First-principles data

r2SCAN+rVV10 run on orthorhombic ordered Hf2BeGe0.5Si0.5Te (Pmm2) finished: volume of the conventional unit cell = 179.0 Å³, number of atoms in the cell = 10
SevenNet-l3i5 (machine-learned potential) run on LaBiSc2O6 (P4/mmm) finished: volume of the conventional unit cell (10 atoms) = 136.7 Å³, volume per atom = 13.67 Å³